r2SCAN meta-GGA predicts that tetragonal Ru8Ge in I4/mmm has a ΔEf of 0.06 eV atom⁻¹. r2SCAN meta-GGA gives B3 beryllium telluride a centre of the most intense infrared absorption band of 456 cm⁻¹, an integrated molar absorption coefficient of the strongest IR band of 724 km/mol, a combined IR intensity of all vibrational modes of 724 km/mol and a highest polar LO phonon frequency of 497 cm⁻¹. r²SCAN+rVV10 predicts that α-iodic acid (temperature: 300 K) has an ω at 50% κph accumulation (100 nm grains) of 52 cm⁻¹. r²SCAN+rVV10 predicts that monoclinic C4H6O3S2 in P2_1/c has an electron effective mass of 16.00 m_e. r²SCAN+rVV10 shifted to the HSE06 gap gives FrRbVSe3 in C2/m a calculated onset–gap separation (E_onset − E_gap) of 0.15 eV, a direct absorption onset at α = 10 μm⁻¹ of 3.31 eV, a coefficient of direct absorption for 589 nm light of 0.00 per μm and an ideal solar cell efficiency for a 0.5 μm thick absorber with direct absorption only of 10.5 %. r2SCAN meta-GGA predicts that hexagonal GaNbTaC in P-6m2 has an orbital-resolved DOS at EF for Ta 5d (eV⁻¹ per Ta atom) of 0.62, an orbital-resolved DOS at EF for Nb 4d (eV⁻¹ per Nb atom) of 0.73, an orbital-resolved DOS at EF for Ga 4s (eV⁻¹ per Ga atom) of 0.004, an orbital-resolved DOS at EF for Ga 4p (eV⁻¹ per Ga atom) of 0.13 and an orbital-resolved DOS at EF for C 2p (eV⁻¹ per C atom) of 0.063. HSE06 hybrid DFT gives a Nd_Sr center in monoclinic Sr3B2S6 in C2/c (site (0.16, 0.49, 0.59), multiplicity 8, Wyckoff letter f) (remark: further charges may be stable; 4f levels left out) a trap level Et − Ev (+/0) of 2.71 eV and a trap depth Ec − Et (+/0) of 0.59 eV. r²SCAN+rVV10 predicts that indium gallium aluminum oxide glass (Ga/(In+Ga+Al) = 0.17, Al/(In+Ga+Al) = 0.16) (remark: a learned potential made the glass; this method failed its lab check; its conductivities tend to be low) has an AF thermal conductivity at 100 K of 0.415 W/m·K, an AF thermal conductivity at 150 K of 0.555 W/m·K, an AF thermal conductivity at 200 K of 0.653 W/m·K, an AF thermal conductivity at 250 K of 0.722 W/m·K, an AF thermal conductivity at 400 K of 0.828 W/m·K and an AF thermal conductivity at 500 K of 0.859 W/m·K. r2SCAN meta-GGA gives monoclinic FeBa2N2 in C2/m a barium 5p occupation number per atom of 5.9, a barycentre of the filled part of the Ba 5p band referenced to the valence band edge Ev of -13.40 eV, an iron 3d occupation number per atom of 6.4, a barycentre of the filled part of the Fe 3d band referenced to the valence band edge Ev of -2.81 eV, a nitrogen 2p occupation number per atom of 4.5 and a barycentre of the filled part of the N 2p band referenced to the valence band edge Ev of -2.76 eV. r2SCAN meta-GGA predicts that tetragonal Co4Fe in I4/m has a shear modulus G of 110 GPa and a Young's modulus of 279 GPa. r2SCAN meta-GGA predicts that orthorhombic ZnNa2Si2O6 in Fdd2 has a VB1–VB2 splitting of 0.00 eV. r2SCAN meta-GGA gives tetragonal ZnIr5Sc2Si2 in P4/mbm a scandium 3d occupation number per atom of 1.8, an occupied Sc 3d band centre relative to EF of -2.92 eV, an iridium 5d occupation number per atom of 8.2, an occupied Ir 5d band centre relative to EF of -3.23 eV, a zinc 3d occupation number per atom of 9.9 and an occupied Zn 3d band centre relative to EF of -7.21 eV. r²SCAN+U+rVV10 gives tetragonal NbZrMnK5O5F6 in P4 a maximum magnetic moment on an individual atom of 4.19 Bohr magnetons, a Js of 0.00 T and a magnetic energy difference ΔE = E_other − EFM (lowest-energy other order) of -24 meV per magnetic atom. r2SCAN meta-GGA predicts that tetragonal PtTiHf2N in P4/mmm has a mean Bader atomic volume of hafnium of 13.2 Å^3, a mean Bader atomic volume of titanium of 10.4 Å^3, a mean Bader atomic volume of platinum of 29.9 Å^3 and a mean Bader atomic volume of nitrogen of 11.1 Å^3. B3PW91 predicts that triclinic C6H4ClN3 in P-1 (1.5 GPa) has a calculated Eg of 4.08 eV. r2SCAN meta-GGA predicts that triclinic ZnCsBP2O8 in P-1 has a conduction-band density-of-states effective mass of 0.56 m_e, a Nc at 300 K of 1e+19 cm^-3, a ΔE to next CB of 1.80 eV, a hole effective mass of 16 m_e, a density of states effective mass of holes of 17 m_e and an effective valence band density of states (300 K) of 1.7e+21 cm^-3. r2SCAN meta-GGA predicts that tetragonal ordered Hf0.5Ti0.5O2 in I4_1md (remark: doubtful: two programs disagree under PBEsol; without LO-TO splitting) has a maximum zone-center phonon frequency (no LO-TO splitting) of 813 cm⁻¹. r²SCAN+U predicts that the orthorhombic FeMgF4(010) surface in Cmmm (F-terminated, with MgFeF2 beneath) has a surface energy γ of 0.73 J/m². r2SCAN meta-GGA gives orthorhombic VScB3 in Cmcm a bulk modulus B0 of 227 GPa. r2SCAN meta-GGA gives Cu2MgIn2S5 in Cm a max. phonon frequency of 396 cm⁻¹, a highest Γ-point LO phonon wavenumber of 396 cm⁻¹, a first moment of the normalized phonon density of states of 201 cm⁻¹, a Debye temperature θD from the average phonon frequency of 385 K, a width of the widest forbidden frequency range between phonon bands of 30 cm⁻¹ and a zero-point energy (ZPE) of 37.3 meV atom⁻¹. r²SCAN+rVV10 predicts that monoclinic B6N6H10 in C2/c has an average QTAIM charge of B of 2.20 e, an average QTAIM charge of N of -1.99 e and an average QTAIM charge of H of -0.13 e. r²SCAN+U+rVV10 shifted to the HSE06 gap predicts that triclinic Ge2MoF8 in P-1 has a refractive index at 589 nm in a direction 35° from the a axis of 1.73, a refractive index at 589 nm in a direction 35° from the b axis of 1.79 and a principal index of refraction at λ = 589 nm with vibration direction 14° from c of 1.85. HSE06 hybrid DFT predicts that the (010) surface of Na2MnGeO4 in Pc (ending in NaMnO over O, O and Ge, from the bulk band edges) has a surface ionization energy of 5.41 eV. r²SCAN, with a whole hole predicts that BN in F-43m (element: B, hole: whole) has an energy of the first inflection in the boron K-edge XANES in the full core-hole (FCH) approximation of 194.2 eV, a B K-edge first-peak energy with a full core hole of 195.6 eV, a X-ray absorption cross section at the first maximum of the boron K edge in the full-core-hole approximation of 8.340 Mb and a B K-edge XANES main peak position with a full core hole of 195.6 eV.